DFT results

Compound	Symmetry	Method	r2SCAN Sommerfeld coefficient [mJ/(mol K²)]
Sc5SbTe4	R-3m	r2SCAN with the coupling to phonons	18.14
HfTa2Nb5	R-3m	r2SCAN with the coupling to phonons	52.72